Computed values

MgMnGe2O6 [C2/c] (at 300 K) was studied in r2SCAN+U, where its cubic force at classical thermal amplitudes (% of harmonic) equals 16, its four-phonon share of heat-carrying phonon scattering in per cent equals 4 and its coherences' conductivity κC as a percentage of total lattice thermal conductivity equals 6.
Sr3BiO3Cl3 [Pnma, #62] (at 300 K) was studied in r²SCAN, where its cubic force at classical thermal amplitudes (% of harmonic) equals 18, its four-phonon share of heat-carrying phonon scattering in per cent equals 10 and its coherences' conductivity κC as a percentage of total lattice thermal conductivity equals 23.